First-principles data

## ZnHf4N3 [P63/mmc], dilute F solute
DFT-r2SCAN results
ΔH_sol(F on N site): -2.37 eV
solution energy of F on the N site at saturation: 2.62 eV
relaxation volume of F on the N site: 4.3 Å^3